DFT results

Within PET-MAD-S 1.6+D3(BJ) (machine-learned potential), In4Se3S (No. 160) is found to have a min. optical phonon freq. at Γ (imag. as negative) of 19.58 cm⁻¹.